First-principles data

At the PBEsol level, BaSrZr2O6 [R3m] shows a unit cell volume (hexagonal axes) of 431.6 Å³ and a number of formula units Z of 3.